{"compound": "Na2ZnO2", "space_group": "P21/c", "system": "Cd substituting for Na (site 1 of 2), 1 in 16", "method": "v2-sregTM", "theoretical widest gap near the Fermi level [eV]": 1.108, "theoretical gap between filled and empty levels [eV]": 0.000}
{"compound": "Ba3La4O9", "space_group": "R3", "method": "DFT-r2SCAN", "largest shear thickness coupling k2 [%]": 1.5, "largest clamped film e31f [C/m²]": 0.42, "largest harvesting figure [GPa]": 0.6}
{"compound": "GaAl₂BP₄", "space_group": "P3m1, No. 156", "method": "DFT-HSE06", "theoretical band gap [eV]": 1.66}
{"compound": "YCuS₂", "space_group": "Pnma, No. 62", "system": "Cu(Y)", "method": "DD-RSH-CAM", "remark": "further charges may be stable", "transition level above valence band (-1/-2) [eV]": 1.61, "transition level below conduction band (-1/-2) [eV]": 1.49}
{"compound": "LiCoC₂O₆", "space_group": "R-3, No. 148", "method": "DFT-PBEsol", "elastic constant C13 [GPa]": 31.37, "elastic constant C33 [GPa]": 114.2, "elastic constant C44 [GPa]": 30.89, "Poisson's ratio (Hill average)": 0.228, "longitudinal speed of sound in a polycrystal [km/s]": 6.802, "transverse speed of sound in a polycrystal [km/s]": 4.037}
{"compound": "ordered Sr₀.₅Ca₀.₅Se₂", "space_group": "P4/nbm, No. 125", "method": "DFT-PBEsol", "remark": "doubtful: two programs disagree under PBEsol", "extinction coefficient at 589 nm": 1.092}
{"compound": "β-K2SO4-type K₂SeO₄", "method": "DFT-r2SCAN", "remark": "has imaginary modes", "static dielectric constant": 7.6}
{"compound": "Cu₃Au₂Ga₂", "space_group": "C2/m, No. 12", "method": "DFT-r2SCAN", "field gradient Vzz (Ga) [×10²¹ V/m²]": -1.95, "field gradient's asymmetry (Ga)": 0.80, "quadrupole coupling size (Ga) [MHz]": 8.08, "highest NQR line (Ga) [MHz]": 4.45}
{"compound": "PbCdSSe", "space_group": "C2/m, No. 12", "method": "vdW-DF2", "formation energy [eV/atom]": -0.61}
{"compound": "Sn₃Ge₃Se₅Te", "space_group": "P4mm, No. 99", "system": "-1.6% equibiaxial strain in (001)", "method": "PET-OMat-S (machine-learned potential)", "energy relative to the unstrained cell [meV/atom]": 5.716, "mean in-plane stress, positive in tension [GPa]": -2.237}
{"compound": "Sr₂PdIrO₆", "space_group": "C2/m, No. 12", "method": "DFT-r2SCAN", "remark": "without LO-TO splitting", "highest zone-center phonon [cm-1]": 727}
{"compound": "a-O₆₀Sn₂₀Zn₂₀", "system": "Y(Sn)", "method": "DFT-HSE06", "remark": "this method missed its lab check; a learned potential made the glass", "standard deviation over sites of the vertical level above valence band (charge 0 to -1) [eV]": 0.26}